{"formula": "x-Ca2SiO4", "sg": "P21/c", "xc": "r²SCAN", "square root of the a-axis mean-square displacement of O at 298 K [Å]": 0.109, "√⟨u_b²⟩ of O at 298 K [Å]": 0.103, "298 K rms displacement ⟨u_c²⟩^(1/2) of oxygen atoms [Å]": 0.112}
{"formula": "Rh2Al9", "sg": "P21/c", "xc": "r²SCAN", "square root of the a-axis mean-square displacement of Rh at 298 K [Å]": 0.060, "√⟨u_b²⟩ of Rh at 298 K [Å]": 0.059, "298 K rms displacement ⟨u_c²⟩^(1/2) of rhodium atoms [Å]": 0.061, "square root of the a-axis mean-square displacement of Al at 298 K [Å]": 0.095, "√⟨u_b²⟩ of Al at 298 K [Å]": 0.090, "298 K rms displacement ⟨u_c²⟩^(1/2) of aluminum atoms [Å]": 0.096}
{"formula": "Na3BS3", "sg": "C2/c", "xc": "r²SCAN", "square root of the a-axis mean-square displacement of Na at 298 K [Å]": 0.258, "√⟨u_b²⟩ of Na at 298 K [Å]": 0.200, "298 K rms displacement ⟨u_c²⟩^(1/2) of sodium atoms [Å]": 0.299, "square root of the a-axis mean-square displacement of B at 298 K [Å]": 0.119, "√⟨u_b²⟩ of B at 298 K [Å]": 0.118, "298 K rms displacement ⟨u_c²⟩^(1/2) of boron atoms [Å]": 0.123}
{"formula": "Ag2SnTe2S", "sg": "Cmc21", "xc": "r²SCAN+rVV10", "square root of the a-axis mean-square displacement of Ag at 298 K [Å]": 0.216, "√⟨u_b²⟩ of Ag at 298 K [Å]": 0.205, "298 K rms displacement ⟨u_c²⟩^(1/2) of silver atoms [Å]": 0.198, "square root of the a-axis mean-square displacement of Sn at 298 K [Å]": 0.130, "√⟨u_b²⟩ of Sn at 298 K [Å]": 0.131, "298 K rms displacement ⟨u_c²⟩^(1/2) of tin atoms [Å]": 0.125}
{"formula": "olivine FePO4", "sg": "Pnma", "xc": "r²SCAN+U", "square root of the a-axis mean-square displacement of Fe at 298 K [Å]": 0.069, "√⟨u_b²⟩ of Fe at 298 K [Å]": 0.072, "298 K rms displacement ⟨u_c²⟩^(1/2) of iron atoms [Å]": 0.072, "square root of the a-axis mean-square displacement of P at 298 K [Å]": 0.061, "√⟨u_b²⟩ of P at 298 K [Å]": 0.068, "298 K rms displacement ⟨u_c²⟩^(1/2) of phosphorus atoms [Å]": 0.070}
{"formula": "ZnAlON", "sg": "Pmc21", "xc": "r²SCAN", "square root of the a-axis mean-square displacement of O at 298 K [Å]": 0.075, "√⟨u_b²⟩ of O at 298 K [Å]": 0.067, "298 K rms displacement ⟨u_c²⟩^(1/2) of oxygen atoms [Å]": 0.065, "square root of the a-axis mean-square displacement of N at 298 K [Å]": 0.063, "√⟨u_b²⟩ of N at 298 K [Å]": 0.069, "298 K rms displacement ⟨u_c²⟩^(1/2) of nitrogen atoms [Å]": 0.071}
{"formula": "Ga7BN8", "sg": "Cm", "xc": "r²SCAN", "square root of the a-axis mean-square displacement of Ga at 298 K [Å]": 0.057, "√⟨u_b²⟩ of Ga at 298 K [Å]": 0.057, "298 K rms displacement ⟨u_c²⟩^(1/2) of gallium atoms [Å]": 0.057, "square root of the a-axis mean-square displacement of B at 298 K [Å]": 0.062, "√⟨u_b²⟩ of B at 298 K [Å]": 0.069, "298 K rms displacement ⟨u_c²⟩^(1/2) of boron atoms [Å]": 0.065}
{"formula": "K2Sc2NpS6", "sg": "C2/m", "xc": "r²SCAN+rVV10", "square root of the a-axis mean-square displacement of K at 298 K [Å]": 0.145, "√⟨u_b²⟩ of K at 298 K [Å]": 0.141, "298 K rms displacement ⟨u_c²⟩^(1/2) of potassium atoms [Å]": 0.114, "square root of the a-axis mean-square displacement of Sc at 298 K [Å]": 0.084, "√⟨u_b²⟩ of Sc at 298 K [Å]": 0.085, "298 K rms displacement ⟨u_c²⟩^(1/2) of scandium atoms [Å]": 0.108}
{"formula": "Pd2O2F3", "sg": "C2/c", "xc": "r²SCAN", "square root of the a-axis mean-square displacement of F at 298 K [Å]": 0.103, "√⟨u_b²⟩ of F at 298 K [Å]": 0.098, "298 K rms displacement ⟨u_c²⟩^(1/2) of fluorine atoms [Å]": 0.102}
{"formula": "Na2Cu2Si4O11", "sg": "P-1", "xc": "r²SCAN", "square root of the a-axis mean-square displacement of Na at 298 K [Å]": 0.110, "√⟨u_b²⟩ of Na at 298 K [Å]": 0.115, "298 K rms displacement ⟨u_c²⟩^(1/2) of sodium atoms [Å]": 0.163, "square root of the a-axis mean-square displacement of Cu at 298 K [Å]": 0.079, "√⟨u_b²⟩ of Cu at 298 K [Å]": 0.075, "298 K rms displacement ⟨u_c²⟩^(1/2) of copper atoms [Å]": 0.094}
{"formula": "InGeS3", "sg": "P-31m", "xc": "r²SCAN+rVV10", "298 K rms displacement ⟨u_c²⟩^(1/2) of indium atoms [Å]": 0.146, "rms thermal displacement of In atoms normal to the c axis at 298 K [Å]": 0.094, "298 K rms displacement ⟨u_c²⟩^(1/2) of germanium atoms [Å]": 0.117, "rms thermal displacement of Ge atoms normal to the c axis at 298 K [Å]": 0.087, "298 K rms displacement ⟨u_c²⟩^(1/2) of sulfur atoms [Å]": 0.124, "rms thermal displacement of S atoms normal to the c axis at 298 K [Å]": 0.097}
{"formula": "Cu2Ti3O8", "sg": "C2/m", "xc": "r²SCAN", "square root of the a-axis mean-square displacement of Cu at 298 K [Å]": 0.078, "√⟨u_b²⟩ of Cu at 298 K [Å]": 0.068, "298 K rms displacement ⟨u_c²⟩^(1/2) of copper atoms [Å]": 0.098, "square root of the a-axis mean-square displacement of Ti at 298 K [Å]": 0.131, "√⟨u_b²⟩ of Ti at 298 K [Å]": 0.079, "298 K rms displacement ⟨u_c²⟩^(1/2) of titanium atoms [Å]": 0.084}
{"formula": "tetragonal MnFeAs", "sg": "P4/nmm", "xc": "r²SCAN", "298 K rms displacement ⟨u_c²⟩^(1/2) of manganese atoms [Å]": 0.082, "rms thermal displacement of Mn atoms normal to the c axis at 298 K [Å]": 0.095, "298 K rms displacement ⟨u_c²⟩^(1/2) of iron atoms [Å]": 0.074, "rms thermal displacement of Fe atoms normal to the c axis at 298 K [Å]": 0.086, "298 K rms displacement ⟨u_c²⟩^(1/2) of arsenic atoms [Å]": 0.072, "rms thermal displacement of As atoms normal to the c axis at 298 K [Å]": 0.079}
{"formula": "La3BeScS7", "sg": "P63", "xc": "r²SCAN", "298 K rms displacement ⟨u_c²⟩^(1/2) of lanthanum atoms [Å]": 0.108, "rms thermal displacement of La atoms normal to the c axis at 298 K [Å]": 0.090, "298 K rms displacement ⟨u_c²⟩^(1/2) of beryllium atoms [Å]": 0.096, "rms thermal displacement of Be atoms normal to the c axis at 298 K [Å]": 0.106, "298 K rms displacement ⟨u_c²⟩^(1/2) of scandium atoms [Å]": 0.077, "rms thermal displacement of Sc atoms normal to the c axis at 298 K [Å]": 0.091}
{"formula": "Cs4Zn3F10", "sg": "Cmce", "xc": "r²SCAN", "square root of the a-axis mean-square displacement of Cs at 298 K [Å]": 0.126, "√⟨u_b²⟩ of Cs at 298 K [Å]": 0.127, "298 K rms displacement ⟨u_c²⟩^(1/2) of cesium atoms [Å]": 0.151, "square root of the a-axis mean-square displacement of Zn at 298 K [Å]": 0.107, "√⟨u_b²⟩ of Zn at 298 K [Å]": 0.109, "298 K rms displacement ⟨u_c²⟩^(1/2) of zinc atoms [Å]": 0.102}
{"formula": "Rb2Li14Pb3O14", "sg": "Immm", "xc": "r²SCAN", "square root of the a-axis mean-square displacement of Rb at 298 K [Å]": 0.127, "√⟨u_b²⟩ of Rb at 298 K [Å]": 0.157, "298 K rms displacement ⟨u_c²⟩^(1/2) of rubidium atoms [Å]": 0.130, "square root of the a-axis mean-square displacement of Li at 298 K [Å]": 0.099, "√⟨u_b²⟩ of Li at 298 K [Å]": 0.116, "298 K rms displacement ⟨u_c²⟩^(1/2) of lithium atoms [Å]": 0.111}
{"formula": "MgIn2F8", "sg": "C2/m", "xc": "r²SCAN", "square root of the a-axis mean-square displacement of F at 298 K [Å]": 0.102, "√⟨u_b²⟩ of F at 298 K [Å]": 0.119, "298 K rms displacement ⟨u_c²⟩^(1/2) of fluorine atoms [Å]": 0.113}
{"formula": "olivine-type NaSmGeO4", "xc": "r²SCAN", "square root of the a-axis mean-square displacement of Ge at 298 K [Å]": 0.071, "√⟨u_b²⟩ of Ge at 298 K [Å]": 0.078, "298 K rms displacement ⟨u_c²⟩^(1/2) of germanium atoms [Å]": 0.072, "square root of the a-axis mean-square displacement of O at 298 K [Å]": 0.093, "√⟨u_b²⟩ of O at 298 K [Å]": 0.097, "298 K rms displacement ⟨u_c²⟩^(1/2) of oxygen atoms [Å]": 0.091}
{"formula": "HfZr2Se6", "sg": "P-3m1", "xc": "r²SCAN+rVV10", "298 K rms displacement ⟨u_c²⟩^(1/2) of hafnium atoms [Å]": 0.108, "rms thermal displacement of Hf atoms normal to the c axis at 298 K [Å]": 0.079, "298 K rms displacement ⟨u_c²⟩^(1/2) of zirconium atoms [Å]": 0.114, "rms thermal displacement of Zr atoms normal to the c axis at 298 K [Å]": 0.081, "298 K rms displacement ⟨u_c²⟩^(1/2) of selenium atoms [Å]": 0.087, "rms thermal displacement of Se atoms normal to the c axis at 298 K [Å]": 0.083}
{"formula": "GaVO4", "sg": "Cmcm", "xc": "r²SCAN", "square root of the a-axis mean-square displacement of O at 298 K [Å]": 0.081, "√⟨u_b²⟩ of O at 298 K [Å]": 0.080, "298 K rms displacement ⟨u_c²⟩^(1/2) of oxygen atoms [Å]": 0.080}
{"formula": "Co(VO)2(PO4)2", "sg": "P21/c", "xc": "r²SCAN+U", "square root of the a-axis mean-square displacement of P at 298 K [Å]": 0.061, "√⟨u_b²⟩ of P at 298 K [Å]": 0.060, "298 K rms displacement ⟨u_c²⟩^(1/2) of phosphorus atoms [Å]": 0.068, "square root of the a-axis mean-square displacement of O at 298 K [Å]": 0.091, "√⟨u_b²⟩ of O at 298 K [Å]": 0.084, "298 K rms displacement ⟨u_c²⟩^(1/2) of oxygen atoms [Å]": 0.092}
{"formula": "MgP", "sg": "P42/mnm", "xc": "r²SCAN", "298 K rms displacement ⟨u_c²⟩^(1/2) of magnesium atoms [Å]": 0.091, "rms thermal displacement of Mg atoms normal to the c axis at 298 K [Å]": 0.109, "298 K rms displacement ⟨u_c²⟩^(1/2) of phosphorus atoms [Å]": 0.097, "rms thermal displacement of P atoms normal to the c axis at 298 K [Å]": 0.097}
{"formula": "AgInTeSe", "sg": "I212121", "xc": "r²SCAN+rVV10", "square root of the a-axis mean-square displacement of Ag at 298 K [Å]": 0.218, "√⟨u_b²⟩ of Ag at 298 K [Å]": 0.198, "298 K rms displacement ⟨u_c²⟩^(1/2) of silver atoms [Å]": 0.198, "square root of the a-axis mean-square displacement of In at 298 K [Å]": 0.140, "√⟨u_b²⟩ of In at 298 K [Å]": 0.144, "298 K rms displacement ⟨u_c²⟩^(1/2) of indium atoms [Å]": 0.136}
{"formula": "laitakarite (Bi4Se3)", "xc": "r²SCAN+rVV10", "298 K rms displacement ⟨u_c²⟩^(1/2) of bismuth atoms [Å]": 0.140, "rms thermal displacement of Bi atoms normal to the c axis at 298 K [Å]": 0.116, "298 K rms displacement ⟨u_c²⟩^(1/2) of selenium atoms [Å]": 0.115, "rms thermal displacement of Se atoms normal to the c axis at 298 K [Å]": 0.103}